CuHf₂P in P2₁/m
functional: DFT (r2SCAN)
volume per atom: 16.4 Å3/atom

Pt₉NbMg₂ in P4/mmm
functional: DFT (r2SCAN)
incompressibility: 224 GPa

Sr2CoGe2O7 in P-421m
functional: r2SCAN+U
antiferromagnetic-to-paramagnetic transition temperature: 5.8 K
magnetic ordering temperature in the mean-field approximation: 11 K
Weiss constant θ: -11 K
bandwidth of the spin-wave dispersion: 1.9 meV
maximum spin-wave velocity: 1.1 km/s
minimum spin-wave velocity: 0.18 km/s
measured: Néel temperature = 6.5 K

2H epsilon-gallium(II) selenide
functional: r2SCAN and r2SCAN+rVV10
highest polar LO phonon frequency: 252 cm-1

CrMgLiF₆ in P-31c
functional: r2SCAN+U
net magnetic moment μ: 0.33 μB per atom

AgCuGa2Te2Se2 in C2, self-trapped hole
functional: r2SCAN+rVV10
remark: no self-trapped carrier was found
trapping energy: 0.00 eV

Cu₃P₄S₃Br₃ in Pnma, interstitial H atom (Hᵢ), optimal growth conditions for forming the defect
functional: r2SCAN with HSE06 band edges
formation energy with the Fermi level at midgap: 1.45 eV

SiS₂ (silicon disulfide) in P2₁/c, Si-on-S antisite defect (SiS), on the 4e position, fractional coordinates 0.23, 0.61, 0.51
functional: r2SCAN+rVV10 with HSE06 band edges
remark: further charges may be stable
FWHM at 300 K of the luminescence from electron capture by a centre of charge +1: 0.45 eV

Bi₂CaBa₂ in Ibam
functional: r2SCAN+rVV10 shifted to the HSE06 gap
theoretical E_onset − Eg: 0.10 eV
direct absorption edge (α = 10 μm⁻¹): 2.05 eV
direct absorption coefficient at 589 nm: 11 per μm
limiting efficiency of a 0.5-micrometre-thick solar cell based on the direct absorption spectrum: 28.9 %

SrY2BiSe6 in P2/m
functional: DFT (r2SCAN)
mass per unit volume: 5.08 g/cm³
ΔE vs. competing phases: 89 meV per atom
cohesion energy: 4.36 eV/atom

Ti₈C₄O₃ in C2/m
functional: DFT (r2SCAN)
mass per unit volume: 5.04 g/cm³
ΔE vs. competing phases: 39 meV per atom
cohesion energy: 6.80 eV/atom
electronic DOS g(EF): 0.42 per eV per atom

Ta2Mo5Co in Pmmm
functional: hybrid DFT (HSE06)
E_f: -0.11 eV/atom

Co₃Er₂Si₅ in C2/c
functional: DFT (r2SCAN)
stiffness coefficient c11: 292 GPa
stiffness coefficient c12: 116 GPa
stiffness coefficient c13: 71.5 GPa
stiffness coefficient c22: 263 GPa
stiffness coefficient c23: 96.6 GPa
stiffness coefficient c33: 259 GPa

InTiVBr6 in C2
functional: r2SCAN+U+rVV10
valence band effective density of states Nv at 300 K: 4.5e+19 cm⁻³
separation of the two highest valence bands in the VBM spin channel: 0.17 eV
absolute energy difference between the majority- and minority-spin VBMs: 0.31 eV

V3Ir2 in P4/mmm
functional: DFT (PBEsol)
volume per atom: 13.3 Å3/atom

PdMgCa in P-62m
functional: DFT (r2SCAN)
modulus of the magnesium nuclear quadrupole coupling e²Qq/h: 3.02 MHz
highest NQR transition frequency for Mg: 0.833 MHz

monoclinic HfO2 in P21/c, Mn on Hf's site
functional: hybrid DFT (HSE06)
ZPL energy for electron capture by the -1 charge state: 3.06 eV
Franck–Condon shift for electron capture at charge -1: 1.57 eV
average vibrational quantum for electron capture by a centre of charge -1: 72 meV
lower-bound Huang-Rhys factor for capture of an electron by the defect with charge -1: 21.9
classical electron capture barrier for charge state -1: 0.36 eV
emission maximum assuming radiative electron capture by a center of charge -1: 1.50 eV

ErNiGeSi2 in Cmmm, (010) surface, no spin
functional: DFT (r2SCAN)
surface energy γ: 1.54 J/m²

Sn₁₂SrNa₁₀ in I-43m
functional: DFT (r2SCAN)
Vzz at the Sr nucleus: 0.00 ×10²¹ V/m²
Vzz at the Sn nucleus: -9.48 ×10²¹ V/m²
Sn quadrupolar asymmetry parameter ηQ: 0.72

ordered Ba₀.₅Ca₀.₅TiO₃ in Amm2
functional: DFT (r2SCAN)
remark: signs depend on the cell's orientation
lattice contribution to the linear electro-optic coefficient r42: -14.3 pm/V
lattice contribution to the linear electro-optic coefficient r51: -14.2 pm/V
lattice contribution to the linear electro-optic coefficient r23: -4.81 pm/V
lattice contribution to the linear electro-optic coefficient r13: -4.56 pm/V
lattice contribution to the linear electro-optic coefficient r33: -3.08 pm/V

BiBa₄Br₃ in Cmmm
functional: r2SCAN+rVV10
spectral width of the hyperbolic regime: 0.00 eV
interband ε2 averaged over 800–2500 nm: 2.9

AlAu₃Pd in C2/m
functional: DFT (r2SCAN)
absorption cross section per particle volume (C_abs/V) for a small sphere immersed in water, 400 to 700 nm: 23 μm²/μm³
absorption cross section per particle volume (C_abs/V) for a small sphere immersed in water, 700 to 1350 nm: 3.0 μm²/μm³

Rh₅MnSc₂B₂ in P4/mbm
functional: r2SCAN+rVV10
remark: not the ground state
electronic DOS in a window of about ±0.4 eV centered on the Fermi energy: 0.358 states/eV per atom
spin polarisation near the Fermi level: 27.49 %
maximum atom-resolved spin moment: 3.937 μ_B

FeMnRb₂H₆ in P-3m1
functional: DFT (r2SCAN)
net magnetic moment μ: 0.50 μB per atom